Ir7Y4Si6 in Im-3m, No. 229 by PET-OMAD-S (machine-learned potential) => volume of the unit cell 549.7 Å³, number of atoms in the cell 34
In3YN4 in P-43m, No. 215 by rSCAN => volume of the unit cell (Z = 1) 129.0 Å³, volume per atom 16.13 Å³
K2SBr3Cl3 in Fmm2, No. 42 by r2SCAN => volume of the unit cell (Z = 4) 1016 Å³, volume per atom 28.22 Å³
Hf2RuZn in P4/mmm by vdW-DF3-opt1 => volume of the unit cell 67.76 Å³, number of atoms in the cell 4, volume per atom 16.94 Å³
HgEuRbSe3 in Cmcm, No. 63 by r²SCAN+rVV10 => volume of the unit cell 723.6 Å³, number of formula units Z 4
bismuth niobate in Cmmm, No. 65 by PET-MAD-S 1.6 (machine-learned potential) => volume of the unit cell 169.1 Å³, number of formula units Z 2, volume per atom 14.09 Å³
UNi2Al3 in P6/mmm by r2SCAN => volume of the unit cell (6 atoms) 93.96 Å³, volume per atom 15.66 Å³
CuMn2Hf in P4/mmm, No. 123 by PBEsol => volume of the unit cell (Z = 1) 55.43 Å³
C11H20Cl3GaN2 in P-1 by r²SCAN+rVV10 => volume of the unit cell 734.1 Å³, number of formula units Z 2
Na3BrI2 in P-3m1 by PBE => volume of the unit cell 192.6 Å³, number of formula units Z 1
MoC2 in P6222, No. 180 by MACE-MPA-0 (machine-learned potential) => volume of the unit cell (9 atoms) 80.83 Å³
MoVB2 in Cc, No. 9 by PET-OMat-S (machine-learned potential) => volume of the unit cell (32 atoms) 312.7 Å³